At the HISS level, the Au_Mg^{0} defect (next to 5 Au, 4 Mg and 4 Zr) in Au2 Mg3 Zr1 (#26) (24 atoms/cell) shows a mean density of states in a window of roughly ±0.4 eV centred on EF of 0.391 states/eV per atom.